Computed values

Formula, Symmetry, System, Method, Remark, Result, expt.
MgGa₂Se₂S₂, R3̄m, -, r2SCAN+rVV10, -, conduction-band density-of-states effective mass 0.18 m_e; conduction band effective density of states Nc at 300 K 2e+18 cm^-3; energy separation to the next conduction band 0.61 eV; effective mass (holes) 2.6 m_e; hole DOS effective mass 6.3 m_e; Nv at 300 K 3.9e+20 cm^-3, -
Cs₄Pu₃Si₄O₁₇, C2/m, -, r2SCAN meta-GGA, -, net μ_spin (SOC) 9.54 μB per formula unit, -
zinc-blende InSb, -, temperature: 300, Boltzmann equation in r2SCAN+rVV10, -, "isotropically averaged lattice contribution to the thermal conductivity at 300 K (vdW-corrected r2SCAN) 15.7 W/(m K); lattice thermal conductivity along the least conductive direction at 300 K (BTE, r2SCAN) 15.75 W/(m K); r2SCAN Boltzmann-transport lattice thermal conductivity anisotropy (highest/lowest direction) at 300 K 1.00; average phonon broadening relative to mode frequency at 300 K from the BTE with the r2SCAN functional 1.00 %; off-diagonal share of the lattice thermal conductivity at 300 K from r2SCAN Boltzmann transport 1.00 %", "thermal conductivity 17 W/(m K) (zincblende, 298 K)"
Li3ScB2O6, P21/c, "Si substituting for B, 1 in 8", DFT-LDA, -, cell spin magnetic moment 1 Bohr magnetons; maximum site-projected spin moment 0.333 Bohr magnetons, -
Na₅Ga₂, R3̄m, -, DFT (PBEsol), -, lowest optical phonon frequency at Γ (imaginary shown as negative) 32.56 cm^-1, -
Sr₃Zn₄Si₂, C2/m, at 6 GPa, WC, -, N(E) within ~0.2 eV of EF 0.374 states/eV per atom, -
winstanleyite (TiTe₃O₈), -, -, r2SCAN meta-GGA, -, average on-site force constant of Ti 293 N/m; average on-site force constant of Te 402 N/m; average on-site force constant of O 207 N/m, -
PbS3, P21/m, -, r2SCAN+rVV10, -, formation energy relative to the convex hull 84 meV/atom; atomization energy per atom 3.33 eV per atom; density ρ 4.95 g/cc; DFT+SOC formation energy -0.205 eV per atom, -
SrCu₂Si₂, I4/mmm, -, r2SCAN meta-GGA, -, phonon cutoff energy 41 meV, -
Ge₅OSe₄, P3̄, -, r2SCAN+rVV10, -, magnetic moment 0.00 μB/atom, -
In₃Al₂N₅, I4̄m2, -, PET-OMAD-S (machine-learned potential), -, GH 67.30 GPa; polycrystalline Young's modulus (Hill) 176.5 GPa; second-order elastic constant C11 269.1 GPa; second-order elastic constant C12 70.66 GPa; second-order elastic constant C13 130.4 GPa; second-order elastic constant C33 201.5 GPa, -
RuTe₂, Pa3̄, electrons, HSE06 + SOC, -, S at carrier concentration 1e+18 cm⁻³ and T = 300 K -335 μV/K; S at carrier concentration 1e+19 cm⁻³ and T = 300 K -153 μV/K; S at carrier concentration 1e+20 cm⁻³ and T = 300 K -44 μV/K, -
ZrTiC, C2/m, -, r2SCAN meta-GGA, -, shear modulus μ 67.1 GPa; Young's modulus 171 GPa; Poisson's coefficient ν 0.28; density ρ 5.49 g/cc; bulk modulus 124 GPa; Ranganathan–Ostoja-Starzewski anisotropy index 1.7, -
PrBi₂O₄I, P4/mmm, -, r2SCAN meta-GGA, -, unsigned quadrupole coupling constant (QCC) of O 4.75 MHz; highest O NQR frequency 1.30 MHz; main component Vzz of the EFG tensor at I 8.63 ×10²¹ V/m²; ηQ(I) 0.00; unsigned quadrupole coupling constant (QCC) of I 143 MHz; highest I NQR frequency 43.0 MHz, -
rock-salt NaI, -, holes, HSE06 + SOC, -, S at carrier concentration 1e+18 cm⁻³ and T = 900 K 760 μV/K; S at carrier concentration 1e+19 cm⁻³ and T = 900 K 562 μV/K; S at carrier concentration 1e+20 cm⁻³ and T = 900 K 365 μV/K; S at carrier concentration 1e+21 cm⁻³ and T = 900 K 182 μV/K, -
InGa₂Te₃, C2/m, "As substitutional on Te (As_{Te}), site 4i at 0.16 0 0.69, in the growth that favours it most", r2SCAN+rVV10 with HSE06 band edges, -, energy of formation for net charge 0 with the electron chemical potential at the VBM 1.18 eV; energy of formation for net charge -1 with the electron chemical potential at the VBM 1.27 eV, -
YCoC(001) surface, P4₂/mmc, "top layer Y, then CoC and, on the other side, top layer CoC, then Y", r2SCAN meta-GGA, -, γ_avg 2.24 J m⁻²; isotropic part of the mean tensile surface stress 0.6 N/m, -
calcite-type InBO₃, R3̄c, "C substitutional on O (C_{O}), in the growth that favours it most", r2SCAN with HSE06 band edges, further charges may be stable, formation energy with the Fermi level at midgap 4.13 eV, -
Ag₂PdF₆(101) surface, P4₂/mnm, "top layer AgF, then F, from the bulk band edges", HSE06 hybrid DFT, -, surface ionization potential (IP) 7.62 eV, -
Ga₂Br₂Cl, P1̄, -, r2SCAN+rVV10, -, formation energy relative to the convex hull 18 meV/atom; atomization energy per atom 2.94 eV per atom; density ρ 4.01 g/cc, -
Co₂Cu₃Pt₃, Pm, -, DFT (PBEsol), -, formation energy per atom -0.01 eV per atom, -
NbMoWSSe₅, Cm, +1.2% biaxial strain in the (001) plane, r2SCAN+D3(BJ), -, maximum first-shell bond length around selenium 2.603 Å; relative change in the (001) interplanar spacing -0.528 %, -
K₂GaNpO₆, Fm3̄m, -, r2SCAN meta-GGA, -, average volume per atom 13.1 Å³/atom, -
Cu₂Ga, Pnma, -, r2SCAN meta-GGA, -, reflectivity (450 nm) 60 %; reflectivity (550 nm) 69 %; reflectivity (633 nm) 73 %; reflectivity (650 nm) 73 %, -
Rb₃TlMn₂Br₈, P3̄m1, -, r2SCAN+U+rVV10, -, valence-band hole effective mass within the ab plane 3.6 m_e; hole effective mass along c 9.2 m_e, -
Nb₄CN₂, Cmmm, spin-orbit: if heavy, r2SCAN with the coupling to phonons, -, "Sommerfeld coefficient γ (r2SCAN, SOC-corrected where applicable) 12.17 mJ/(mol K²)", -
Zr₂Pd₃Au₂, C2/m, -, r2SCAN meta-GGA, -, mean imaginary part of the interband dielectric function from 800 to 2500 nm 23, -
Ba₂Zr₇O₁₆(101̄1) surface, R3̄, "top layer Zr, then O, from the bulk band edges", HSE06 hybrid DFT, -, conduction band minimum below the vacuum level 0.24 eV, -
Ag₂S₃, Fdd2, -, r2SCAN+rVV10, -, density ρ 4.64 g/cc; energy relative to the most stable decomposition products 113 meV/atom; atomization energy per atom 3.10 eV per atom, -
Y₂La₂O, P4/mmm, -, r2SCAN meta-GGA, -, c-axis resistivity–mean free path product 13.31 10⁻¹⁶ Ω m², -
AlB2-type MgB₂, -, "Bi substitutional on Mg (Bi_{Mg}), 12.5% Bi", DFT (PBEsol), -, N(E) within ~0.4 eV of EF 0.218 states/eV per atom, -
YScO3, Ibca, -, r2SCAN meta-GGA, -, specific heat c at T = 300 K 0.548 J g⁻¹ K⁻¹, -